First-principles data

B1 Mg2 N3 Zn1 in P63/mmc, hexagonal | r2SCAN | wavenumber of the most intense infrared band: 1802 1/cm | infrared intensity I_IR of the strongest IR-active phonon: 1682 km/mol | combined IR intensity of all vibrational modes: 5283 km/mol | highest polar LO phonon frequency: 1868 1/cm
F1 Mn1 O3 Ta1 in P-1, triclinic | r2SCAN+U and HSE06 | wavenumber of the most intense infrared band: 616 1/cm | infrared intensity I_IR of the strongest IR-active phonon: 1335 km/mol | combined IR intensity of all vibrational modes: 5004 km/mol | highest polar LO phonon frequency: 1009 1/cm
F3 Na1 O8 Pr2 S2 in C2/c, monoclinic | r2SCAN | wavenumber of the most intense infrared band: 1069 1/cm | infrared intensity I_IR of the strongest IR-active phonon: 1698 km/mol | combined IR intensity of all vibrational modes: 8934 km/mol | highest polar LO phonon frequency: 1240 1/cm
Er(OH)3 (erbium hydroxide) in P63/m, hexagonal | r2SCAN | wavenumber of the most intense infrared band: 154 1/cm | infrared intensity I_IR of the strongest IR-active phonon: 1318 km/mol | combined IR intensity of all vibrational modes: 3016 km/mol | highest polar LO phonon frequency: 3804 1/cm
Ba1 Ge1 O9 Si3 in P-6c2, hexagonal | r2SCAN | wavenumber of the most intense infrared band: 979 1/cm | infrared intensity I_IR of the strongest IR-active phonon: 2648 km/mol | combined IR intensity of all vibrational modes: 10587 km/mol | highest polar LO phonon frequency: 1118 1/cm
monoclinic SiP2O7 in P21/c | r2SCAN | wavenumber of the most intense infrared band: 1161 1/cm | infrared intensity I_IR of the strongest IR-active phonon: 878 km/mol | combined IR intensity of all vibrational modes: 9404 km/mol | highest polar LO phonon frequency: 1330 1/cm
Y2Te3 in C2/m | r2SCAN+rVV10 and r2SCAN | wavenumber of the most intense infrared band: 133 1/cm | infrared intensity I_IR of the strongest IR-active phonon: 378 km/mol | combined IR intensity of all vibrational modes: 1574 km/mol | highest polar LO phonon frequency: 204 1/cm
As3 Ca2 Mg2 in C2/m, monoclinic | r2SCAN | wavenumber of the most intense infrared band: 185 1/cm | infrared intensity I_IR of the strongest IR-active phonon: 442 km/mol | combined IR intensity of all vibrational modes: 2456 km/mol | highest polar LO phonon frequency: 327 1/cm
Fe1 O6 Pt1 Sb1 in P-31c, trigonal | r2SCAN+U and HSE06 | wavenumber of the most intense infrared band: 532 1/cm | infrared intensity I_IR of the strongest IR-active phonon: 3426 km/mol | combined IR intensity of all vibrational modes: 7462 km/mol | highest polar LO phonon frequency: 699 1/cm